Simulation summary

At the r2SCAN meta-GGA level, trigonal SrNi4Si [P3] shows a density of 6.06 g/cm³, an energy above competing phases of 46 meV/atom, a cohesive energy of 4.47 eV/atom and a states at Fermi level of 0.71 per eV per atom.
At the DFT (PBEsol) level, rhombohedral KCe2FeO6 [R-3] (remark: doubtful) shows a density of 5.147 g/cm³, a mean distance to the nearest neighbour of 2.118 Å, a lattice constant a of 6.024 Å and a lattice constant c of 14.51 Å.
According to rVV10, cubic germanium monotelluride [Fm-3m] has a density of 5.884 g/cm³, a mean distance to the nearest neighbour of 3.046 Å, a lattice constant a of 6.091 Å and a mean distance from the Te site to its 3 nearest neighbours of 3.046 Å. Measurements on it find a density of 6.19 g/cm³ (β, cubic) and a = 5.996 Å (rock salt).
According to r2SCAN meta-GGA, cubic Mn3Fe8Si5 [Pm-3m] has a density of 7.35 g/cm³, an energy above competing phases of 86 meV/atom, a cohesive energy of 4.61 eV/atom and a states at Fermi level of 0.36 per eV per atom.